Simulation summary

Ti3MoRu2 (Cmmm)
functional: hybrid DFT (HSE06)
unit-cell volume: 175.8 Å³
number of atoms in the cell: 12
volume per atom: 14.65 Å³

NiCu3Ru5 (Imm2, orthorhombic)
functional: PET-OMat-S (machine-learned potential)
unit-cell volume: 232.5 Å³
number of formula units Z: 2